Computed values

* BaCr2SnS5 (P-1): DFT (r2SCAN) unit-cell volume 1819 Å³, number of formula units Z 8, volume per atom 25.27 Å³
* orthorhombic SrSnO3 (Pnma): SevenNet-l3i5 (machine-learned potential) volume of the unit cell 275.6 Å³, number of formula units Z 4, volume per atom 13.78 Å³
* Cd3O2Cl2 (P21/c): DFT (r2SCAN) volume of the unit cell 259.4 Å³, number of formula units Z 2, volume per atom 18.53 Å³
* BeCdSnO4 (I-4): hybrid DFT (HSE06) unit cell volume 189.0 Å³, number of atoms in the cell 14, volume per atom 13.50 Å³
* NaGaSe2O8 (C2/m): MACE-MPA-0 (machine-learned potential) unit cell volume (Z = 2) 348.0 Å³, volume per atom 14.50 Å³
* MgIr2Al (Fm-3m): PW91 volume of the conventional unit cell (Z = 4) 229.0 Å³
* Zn2STe (R3m): DFT (PBEsol) conventional cell volume (hexagonal axes) 280.1 Å³, number of formula units Z 3
* Sr2NiIn2O6 (Cmce): PBE+U unit-cell volume (44 atoms) 656.5 Å³, volume per atom 14.92 Å³
* Ag6MgGe2O6 (P-31m): DFT (r2SCAN) unit cell volume (Z = 1) 195.4 Å³
* orthorhombic ZnSiN2 (Pna2_1): DFT (PBE) volume of the conventional unit cell 169.1 Å³, number of atoms in the cell 16
* Rb2Ba2Bi3 (I2_13): DFT (r2SCAN) unit cell volume 1284 Å³, number of atoms in the cell 28
* Sr7H12Br2 (P-6): DFT (r2SCAN) unit cell volume 350.1 Å³, number of atoms in the cell 21
* KLi2AuO2 (I4mm): DFT (PBE) volume of the conventional unit cell (Z = 2) 179.0 Å³
* MgCdSSe (P3m1): PET-OMAD-S (machine-learned potential) cell volume V 101.3 Å³, number of formula units Z 1
* Cr3Rh4Ir (I4/mmm): DFT (r2SCAN) volume of the unit cell (Z = 2) 217.6 Å³, volume per atom 13.60 Å³
* farringtonite Mg3(PO4)2: revPBE conventional cell volume 340.6 Å³, number of formula units Z 2
* Sr2BaCd (P4mm): DFT (PBEsol) unit cell volume 174.9 Å³, number of formula units Z 1
* Cs2PtI4 (P4/mmm): DFT (r2SCAN) unit cell volume 361.5 Å³, number of formula units Z 1, volume per atom 51.64 Å³
* LiSc (P4/mmm): DFT (PBEsol) unit cell volume 42.83 Å³, number of formula units Z 1
* ScRhZn3Cd (R3m): PET-OMAD-S (machine-learned potential) conventional cell volume (hexagonal axes, 18 atoms) 275.0 Å³
* CsRbV2F10 (Pmc2_1): PBE+U unit cell volume 508.5 Å³, number of formula units Z 2
* Al2CrTe4 (P-3m1): r²SCAN+U+rVV10 cell volume V 211.0 Å³, number of atoms in the cell 7
* Ca6Au14NiGe7 (Pm): DFT (PBE) unit cell volume 569.0 Å³, number of formula units Z 1, volume per atom 20.32 Å³
* alpha-CsSO2F: r²SCAN+rVV10 unit cell volume (Z = 4) 402.8 Å³